DFT results

formula & space group & method & remark & result \\
\hline
Mg2InTaO6 & R3 & r2SCAN & signs depend on the cell's orientation & r$_{33}$^ion 4.35 pm/V; r$_{51}$^ion 1.17 pm/V; r$_{22}$^ion -0.59 pm/V; r$_{13}$^ion -0.87 pm/V; r$_{11}$^ion -0.32 pm/V; r$_{41}$^ion -0.09 pm/V \\
orthorhombic LiGaSiO$_4$ & Pna2$_1$, orthorhombic & r2SCAN & signs depend on the cell's orientation & r$_{33}$^ion 0.52 pm/V; r$_{23}$^ion 0.08 pm/V; r$_{13}$^ion 0.05 pm/V; r$_{42}$^ion -0.24 pm/V; r$_{51}$^ion -0.04 pm/V \\